crystal, space group, system, theory, remark, result
NbSn2PtS8, "P2/m, #10", -, PBEsol+DMFT, -, electronic heat capacity coefficient 15.60 mJ/(mol K²)
amorphous 59.5SnO2–10.7In2O3–21.4SiO2–8.3Ga2O3 (mol%), -, -, r2SCAN+rVV10, a learned potential made the glass, phonon contribution to the entropy at 300 K 2.25 k_B per atom; ZPE 74.6 meV atom⁻¹
BaRu2Al9, "P6/mmm, #191", -, r²SCAN, -, energy above hull (E_hull) 36 meV atom⁻¹; cohesive energy of the solid 4.39 eV per atom; density of states at the Fermi energy 0.39 per eV per atom; unrenormalized Sommerfeld coefficient γ0 11.2 mJ/(mol K²); ρ 4.17 g/cm^3
Ti2N2S, P-3m1, -, PBEsol, -, S_298.15 88.30 J/(mol K)
VPt3, "Pm-3m, #221", -, PBEsol+DMFT, -, electronic heat capacity coefficient 41.92 mJ/(mol K²)
W2N3, Cm, -, r²SCAN, -, energy above hull (E_hull) 0.0 meV atom⁻¹; cohesive energy of the solid 6.62 eV per atom; density of states at the Fermi energy 0.02 per eV per atom; unrenormalized Sommerfeld coefficient γ0 0.30 mJ/(mol K²); ρ 12.52 g/cm^3; ΔHf (incl. SOC) -0.536 eV per atom
Sc3TiO2, "P63/mmc, #194", P = 6 GPa, PBEsol+DMFT, -, electronic heat capacity coefficient 7.764 mJ/(mol K²)
Fe3Si2, "R-3m, #166", "ε_biax = -2.25% in the (0001) plane, all other strains zero", PBEsol+DMFT, -, electronic heat capacity coefficient 50.05 mJ/(mol K²)
Hg2SnSiP4, I-4, -, r²SCAN, -, vibrational entropy at 50 K 48.8 J/(mol K); vibrational entropy at 100 K 104.0 J/(mol K); vibrational entropy at 200 K 193.6 J/(mol K); vibrational entropy at 298 K 260.8 J/(mol K); vibrational entropy at 600 K 391.2 J/(mol K); vibrational entropy at 1000 K 491.2 J/(mol K)
amorphous 70HfO2–30TeO2 (mol%), -, -, r2SCAN+rVV10, a learned potential made the glass, phonon contribution to the entropy at 300 K 2.57 k_B per atom; ZPE 65.7 meV atom⁻¹
CoNi3Ir2, Fddd, -, r²SCAN, -, energy above hull (E_hull) 43 meV atom⁻¹; cohesive energy of the solid 5.47 eV per atom; density of states at the Fermi energy 0.94 per eV per atom; unrenormalized Sommerfeld coefficient γ0 13.26 mJ/(mol K²); ρ 14.28 g/cm^3; ΔHf (incl. SOC) 0.012 eV per atom
AuAsO4, C2/c, -, r²SCAN, -, lowest ω_opt(Γ) (< 0 if imaginary) 83.31 1/cm; directionally averaged linear coefficient of thermal expansion (CTE) at 300 K 6.770 ppm/°C; mean Gruneisen parameter ⟨γ⟩ (300 K) 0.221; isobaric heat capacity Cp at T = 300 K 107.52 J/(mol K); S_298.15 123.96 J/(mol K)
Yb8Ge3Sb5, "I4/mmm, #139", -, r2SCAN+rVV10, -, energy above hull (E_hull) 5 meV atom⁻¹; cohesive energy of the solid 3.84 eV per atom; density of states at the Fermi energy 1.64 per eV per atom; unrenormalized Sommerfeld coefficient γ0 61.8 mJ/(mol K²); ρ 8.71 g/cm^3
Sc3ZrTi2N6, C2/m, -, r²SCAN, -, energy above hull (E_hull) 33 meV atom⁻¹; cohesive energy of the solid 6.71 eV per atom; density of states at the Fermi energy 0.31 per eV per atom; unrenormalized Sommerfeld coefficient γ0 8.9 mJ/(mol K²); ρ 5.20 g/cm^3
TiPt5P, P4/mmm, -, r²SCAN, -, energy above hull (E_hull) 4 meV atom⁻¹; cohesive energy of the solid 5.94 eV per atom; density of states at the Fermi energy 0.50 per eV per atom; unrenormalized Sommerfeld coefficient γ0 8.19 mJ/(mol K²); ρ 16.45 g/cm^3; ΔHf (incl. SOC) -0.696 eV per atom
CaRhCoP2, "I-4m2, #119", "(100) biaxial strain, ε = +1.5%", PBEsol+DMFT, -, electronic heat capacity coefficient 10.300 mJ/(mol K²)
ordered CoGa0.25Al0.75, "Pmmm, #47", -, r²SCAN, -, energy above hull (E_hull) 0.0 meV atom⁻¹; cohesive energy of the solid 4.52 eV per atom; density of states at the Fermi energy 0.19 per eV per atom; unrenormalized Sommerfeld coefficient γ0 0.90 mJ/(mol K²); ρ 7.01 g/cm^3
Ca2MgPt3Ge4, "P-4m2, #115", -, r²SCAN, -, energy above hull (E_hull) 52 meV atom⁻¹; cohesive energy of the solid 4.60 eV per atom; density of states at the Fermi energy 0.45 per eV per atom; unrenormalized Sommerfeld coefficient γ0 10.5 mJ/(mol K²); ρ 8.46 g/cm^3; ΔHf (incl. SOC) -0.749 eV per atom
TaCoB4, "P6/mmm, #191", -, r²SCAN, -, energy above hull (E_hull) 135 meV atom⁻¹; cohesive energy of the solid 6.60 eV per atom; density of states at the Fermi energy 0.17 per eV per atom; unrenormalized Sommerfeld coefficient γ0 2.40 mJ/(mol K²); ρ 9.68 g/cm^3; ΔHf (incl. SOC) -0.360 eV per atom
PdO2F5, "P1, #1", P = 1 GPa, PBEsol+DMFT, -, electronic heat capacity coefficient 37.256 mJ/(mol K²)
CaNiSi3, "Cmmm, #65", -, PBEsol+DMFT, -, electronic heat capacity coefficient 3.770 mJ/(mol K²)
Ta4Ru, "I4/m, #87", "(110) surface plane, film 5.1 angstroms in thickness", PBEsol+DMFT, -, electronic heat capacity coefficient 26.285 mJ/(mol K²)
LaScPt2Sn2, "P-3m1, #164", -, r²SCAN, -, energy above hull (E_hull) 20 meV atom⁻¹; cohesive energy of the solid 5.42 eV per atom; density of states at the Fermi energy 0.31 per eV per atom; unrenormalized Sommerfeld coefficient γ0 4.44 mJ/(mol K²); ρ 10 g/cm^3; ΔHf (incl. SOC) -1.098 eV per atom
Nb2FeCo9, P4/mmm, -, r²SCAN, -, energy above hull (E_hull) 84 meV atom⁻¹; cohesive energy of the solid 5.00 eV per atom; density of states at the Fermi energy 0.47 per eV per atom; unrenormalized Sommerfeld coefficient γ0 13.2 mJ/(mol K²); ρ 9.14 g/cm^3